| Crystal | Space group | Functional | Constant-pressure heat capacity Cp at 300 K computed with the r2SCAN functional [J/(mol K)] |
|---|---|---|---|
| rhombohedral sodium lanthanum sulfide (NaLaS2) | R3̄m, #166 | r2SCAN, quasi-harmonic to first order, at constant pressure, with the electrons' part, if any | 96.8 |